Task: estimate the r²SCAN+rVV10 shifted to the HSE06 gap result for C6H12CuN4OS2 [Cc, monoclinic].
Answer: real part of the refractive index at 589 nm with the electric field 17° off the a axis 1.67, index of refraction along b at a wavelength of 589 nm 1.68 and index of refraction at 589 nm for light polarized 11° from the c-axis 1.85

Q: What does HSE06 give for SrCaTiGeO6 [Pc]?
A: The theoretical bandgap is 4.63 eV.

Q: What does r²SCAN give for ScTiIrZn [F-43m, cubic]?
A: The Sc 3d contribution to N(E_F) in states per eV per Sc atom is 0.36, the Ti 3d contribution to N(E_F) in states per eV per Ti atom is 1.12, the Ir 5d contribution to N(E_F) in states per eV per Ir atom is 0.14 and the Zn 3d contribution to N(E_F) in states per eV per Zn atom is 0.013.

Task: estimate the r²SCAN result for RhPtAs [F-43m].
Answer: plasma energy ħω_p 4.33 eV, root-mean-square Fermi velocity 3.63 ×10⁵ m/s and electrical resistivity times electron MFP 13.8 ×10⁻¹⁶ Ω m²

Task: estimate the r²SCAN+U result for MgV4O8 [Cm, monoclinic].
Answer: stiffness coefficient c44 74.8 GPa, stiffness coefficient c55 52.1 GPa, stiffness coefficient c66 64.5 GPa, stiffness coefficient c15 -1.7 GPa, stiffness coefficient c25 20.7 GPa and stiffness coefficient c35 -4.6 GPa

Task: estimate the r²SCAN+D3(BJ)-ATM result for KNaTl2O2 [Cm, monoclinic] (remark: without LO-TO splitting).
Answer: highest Γ-point phonon frequency 368 cm-1

Task: estimate the HSE06 result for ZrCoNiZn [F-43m, cubic] (ε_[111] = +0.5%, uniaxial).
Answer: theoretical bandgap 0.00 eV

Task: estimate the r²SCAN result for Tl2ScInF6 [R-3, rhombohedral].
Answer: E(VB) − E(VB−1) 1.94 eV

Q: What does r²SCAN give for La3CoZn [C2/m, monoclinic]?
A: The ΔE_f is -0.12 eV atom⁻¹.

Q: What does r²SCAN give for YPd2Zn [Pmmn, orthorhombic]?
A: The theoretical bandgap is 0.00 eV.

Task: estimate the r²SCAN+rVV10 shifted to the HSE06 gap result for C14H18Cl2HgN2 [P-4b2, tetragonal].
Answer: refractive index n (λ → ∞) 1.75, ε_inf 3.06, refractive index at 589 nm 1.79, Δn(λ → ∞) 0.174, Δn at 589 nm 0.192 and Abbe number (ν_d) 29

Task: estimate the r²SCAN result for La2Y3Ir2 [C2/m, monoclinic].
Answer: stiffness coefficient c11 65.5 GPa, stiffness coefficient c12 34.2 GPa, stiffness coefficient c13 25.0 GPa, stiffness coefficient c22 92.2 GPa, stiffness coefficient c23 29.9 GPa and stiffness coefficient c33 78.3 GPa